DFT results

Formula, Space group, Case, Theory, Binding energy relative to the valence band maximum [eV]
antiperovskite GeOSr3, "Pnma, #62", O(1s) photoemission peak, HSE06, 529.04